DFT results

Calculations on BiPtScO6 in P4_2nm, tetragonal with DFT-r2SCAN yield an isochoric heat capacity (50 K) of 25.2 J/(mol K), an isochoric heat capacity (100 K) of 70.2 J/(mol K), an isochoric heat capacity (200 K) of 134.1 J/(mol K), an isochoric heat capacity (298 K) of 170.1 J/(mol K), an isochoric heat capacity (600 K) of 207.9 J/(mol K) and an isochoric heat capacity (1000 K) of 217.8 J/(mol K). Calculations on LiPd6Te in I4/mmm with r²SCAN, harmonic, at constant volume yield a harmonic heat capacity at 298 K by r2SCAN of 188.8 J/(mol K). With DFT-r2SCAN, we obtain for La3Au2 in P4/mbm, tetragonal an energy above hull of 36 meV/atom, a cohesive energy of 4.43 eV/atom, a states at Fermi level of 1.06 per eV per atom, an unenhanced Sommerfeld coefficient of 12.50 mJ/(mol K²), a density of 9.21 g/cm³ and a formation energy with spin-orbit coupling of -0.729 eV/atom. With DFT-r2SCAN, we obtain for LaSc2Ga4 in Immm, orthorhombic an energy above hull of 44 meV/atom, a cohesive energy of 4.03 eV/atom, a states at Fermi level of 0.59 per eV per atom, an unenhanced Sommerfeld coefficient of 9.66 mJ/(mol K²) and a density of 5.54 g/cm³. Calculations on Eu2O2Cl in P-3m1, trigonal with DFT-r2SCAN yield an energy above hull of 0.0 meV/atom, a cohesive energy of 5.45 eV/atom, a states at Fermi level of 1.71 per eV per atom, an unenhanced Sommerfeld coefficient of 20.15 mJ/(mol K²) and a density of 6.47 g/cm³. Calculations on Eu2Ir3Ga9 in Cmcm, orthorhombic with DFT-r2SCAN yield an energy above hull of 0.0 meV/atom, a cohesive energy of 4.32 eV/atom, a states at Fermi level of 0.48 per eV per atom, an unenhanced Sommerfeld coefficient of 16.0 mJ/(mol K²), a density of 10.49 g/cm³ and a formation energy with spin-orbit coupling of -0.660 eV/atom. With r²SCAN+rVV10, harmonic, we obtain for SrPt2Cd4 in P4_2/mnm, tetragonal a highest phonon by r2SCAN with dispersion forces of 179 cm⁻¹, a vibrational entropy at 298 K by r2SCAN with dispersion forces of 318.5 J/(mol K), a frequency of the most imaginary phonon by r2SCAN with dispersion forces (negative, or 0 if there is none) of 0 cm⁻¹, a root-mean-square displacement of Pt along one axis at 0 K by r2SCAN with dispersion forces of 0.0357 Å, a mean force constant of Pt by r2SCAN of 112 N/m and a root-mean-square displacement of Pt along one axis at 298 K by r2SCAN of 0.104 Å. With DFT-r2SCAN, we obtain for LaPdGe3 in P2/m an energy above hull of 32 meV/atom, a cohesive energy of 4.61 eV/atom, a states at Fermi level of 0.32 per eV per atom, an unenhanced Sommerfeld coefficient of 3.75 mJ/(mol K²) and a density of 7.34 g/cm³. With PBEsol+DMFT, we obtain for Ag2CoNiAl4 in P4mm (on the lattice of Ru2CoNiAl4) an electronic heat capacity coefficient γ of 11.376 mJ/(mol K²). With PBEsol+DMFT, we obtain for MoMn2Ga in Fm-3m, cubic an electronic heat capacity coefficient γ of 52.68 mJ/(mol K²). Calculations on HfCo6P4 in P-6m2, hexagonal with DFT-r2SCAN yield an energy above hull of 41 meV/atom, a cohesive energy of 5.04 eV/atom, a states at Fermi level of 0.29 per eV per atom, an unenhanced Sommerfeld coefficient of 7.6 mJ/(mol K²), a density of 8.73 g/cm³ and a formation energy with spin-orbit coupling of -0.650 eV/atom. Calculations on a (101) surface slab of CaCoSb2 (about 8 Å thick (on the ordered crystal's own axes)) with PBEsol+DMFT yield an electronic heat capacity coefficient γ of 7.728 mJ/(mol K²). Calculations on MnGe2 in I4/mcm, tetragonal with DFT-r2SCAN yield an energy above hull of 172 meV/atom, a cohesive energy of 3.59 eV/atom, a states at Fermi level of 0.46 per eV per atom, an unenhanced Sommerfeld coefficient of 3.21 mJ/(mol K²) and a density of 7.29 g/cm³. Calculations on Sc3Hf2Si4 in P4_12_12, tetragonal with DFT-r2SCAN yield an energy above hull of 26 meV/atom, a cohesive energy of 5.66 eV/atom, a states at Fermi level of 0.61 per eV per atom, an unenhanced Sommerfeld coefficient of 12.96 mJ/(mol K²), a density of 6.04 g/cm³ and a formation energy with spin-orbit coupling of -0.826 eV/atom. With DFT-r2SCAN, we obtain for LaMg2GeN in Cmcm, orthorhombic an energy above hull of 63 meV/atom, a cohesive energy of 4.03 eV/atom, a states at Fermi level of 0.09 per eV per atom, an unenhanced Sommerfeld coefficient of 1.05 mJ/(mol K²) and a density of 4.82 g/cm³. With DFT-r2SCAN, we obtain for Sc2CrAuC in P4/mmm, tetragonal an energy above hull of 21 meV/atom, a cohesive energy of 5.10 eV/atom, a states at Fermi level of 0.38 per eV per atom, an unenhanced Sommerfeld coefficient of 4.50 mJ/(mol K²), a density of 7.22 g/cm³ and a formation energy with spin-orbit coupling of -0.596 eV/atom. With r²SCAN+rVV10, we obtain for amorphous As49Te40Se11 (remark: a learned potential made the glass) a vibrational entropy at 300 K of 5.38 k_B per atom and a zero-point energy of 22.7 meV/atom. With DFT-r2SCAN, we obtain for SrAgSeF in P4/nmm, tetragonal an isochoric heat capacity (50 K) of 39.6 J/(mol K), an isochoric heat capacity (100 K) of 70.4 J/(mol K), an isochoric heat capacity (200 K) of 89.6 J/(mol K), an isochoric heat capacity (298 K) of 94.8 J/(mol K), an isochoric heat capacity (600 K) of 98.4 J/(mol K) and an isochoric heat capacity (1000 K) of 99.2 J/(mol K). Calculations on LaCu3 in Pmmn, orthorhombic with DFT-r2SCAN yield an energy above hull of 42 meV/atom, a cohesive energy of 4.03 eV/atom, a states at Fermi level of 0.60 per eV per atom, an unenhanced Sommerfeld coefficient of 5.64 mJ/(mol K²) and a density of 7.43 g/cm³. With r²SCAN+rVV10, we obtain for VS3 in P2_1/m, monoclinic an isochoric heat capacity (50 K) of 14.0 J/(mol K), an isochoric heat capacity (100 K) of 41.6 J/(mol K), an isochoric heat capacity (200 K) of 73.2 J/(mol K), an isochoric heat capacity (298 K) of 85.6 J/(mol K), an isochoric heat capacity (600 K) of 95.6 J/(mol K) and an isochoric heat capacity (1000 K) of 98.4 J/(mol K). With DFT-r2SCAN, we obtain for Ba4Nb4O11 in Cmmm, orthorhombic an energy above hull of 93 meV/atom, a cohesive energy of 6.35 eV/atom, a states at Fermi level of 0.28 per eV per atom, an unenhanced Sommerfeld coefficient of 12.5 mJ/(mol K²) and a density of 6.60 g/cm³. With r²SCAN+U, we obtain for Ag3CrF8 in C222, orthorhombic an energy above hull of 52 meV/atom, a states at Fermi level of 0.11 per eV per atom, an unenhanced Sommerfeld coefficient of 3.0 mJ/(mol K²) and a density of 4.49 g/cm³. Calculations on Cr5Rh6Sn in Immm, orthorhombic with DFT-r2SCAN yield a cohesive energy of 4.66 eV/atom, a states at Fermi level of 0.82 per eV per atom, an unenhanced Sommerfeld coefficient of 23.2 mJ/(mol K²), a density of 9.76 g/cm³ and a formation energy with spin-orbit coupling of -0.212 eV/atom. Calculations on ScPd3Pt in C2/m, monoclinic with DFT-r2SCAN yield an energy above hull of 95 meV/atom, a cohesive energy of 5.09 eV/atom, a states at Fermi level of 0.55 per eV per atom, an unenhanced Sommerfeld coefficient of 6.50 mJ/(mol K²), a density of 11.77 g/cm³ and a formation energy with spin-orbit coupling of -0.674 eV/atom. With PBEsol+DMFT, we obtain for Hf3FeCo2 in P-3m1, trigonal (+4.5% shear strain between [11-20] and [1-100]) an electronic heat capacity coefficient γ of 23.832 mJ/(mol K²). With r²SCAN+rVV10, we obtain for SrCaP2 in P-62m, hexagonal a vibrational entropy (50 K) of 8.8 J/(mol K), a vibrational entropy (100 K) of 35.6 J/(mol K), a vibrational entropy (200 K) of 85.6 J/(mol K), a vibrational entropy (298 K) of 120.8 J/(mol K), a vibrational entropy (600 K) of 187.6 J/(mol K) and a vibrational entropy (1000 K) of 238.0 J/(mol K). With DFT-r2SCAN, we obtain for ZrIrSi in Pnma, orthorhombic a lowest optical phonon at the zone centre (negative if imaginary) of 92.30 cm⁻¹, a mean linear thermal expansion coefficient at 300 K of 7.121 10⁻⁶/K, a mean Grüneisen parameter at 300 K of 1.953, a heat capacity at constant pressure at 300 K of 69.42 J/(mol K) and an entropy at 298.15 K of 87.75 J/(mol K). With DFT-r2SCAN, we obtain for Sc4IrPt2 in R-3m, rhombohedral an energy above hull of 0.0 meV/atom, a cohesive energy of 6.11 eV/atom, a states at Fermi level of 0.37 per eV per atom, an unenhanced Sommerfeld coefficient of 6.02 mJ/(mol K²), a density of 9.42 g/cm³ and a formation energy with spin-orbit coupling of -1.156 eV/atom. Calculations on C7H5KOS in C2/c, monoclinic with r²SCAN+rVV10 yield an isochoric heat capacity (50 K) of 48 J/(mol K), an isochoric heat capacity (100 K) of 81 J/(mol K), an isochoric heat capacity (200 K) of 123 J/(mol K), an isochoric heat capacity (298 K) of 160 J/(mol K), an isochoric heat capacity (600 K) of 249 J/(mol K) and an isochoric heat capacity (1000 K) of 303 J/(mol K). Calculations on ScVB4 in P6/mmm, hexagonal with DFT-r2SCAN yield an energy above hull of 0.0 meV/atom, a cohesive energy of 6.46 eV/atom, a states at Fermi level of 0.21 per eV per atom, an unenhanced Sommerfeld coefficient of 2.94 mJ/(mol K²) and a density of 4.39 g/cm³. Calculations on Ca2Zn5Al3 in P-4m2 with DFT-r2SCAN yield an energy above hull of 76 meV/atom, a cohesive energy of 2.48 eV/atom, a states at Fermi level of 0.39 per eV per atom, an unenhanced Sommerfeld coefficient of 9.3 mJ/(mol K²) and a density of 4.20 g/cm³. With DFT-r2SCAN, we obtain for Ni8GaAs2 in Immm, orthorhombic an energy above hull of 36 meV/atom, a cohesive energy of 4.38 eV/atom, a states at Fermi level of 0.48 per eV per atom, an unenhanced Sommerfeld coefficient of 12.5 mJ/(mol K²) and a density of 8.94 g/cm³.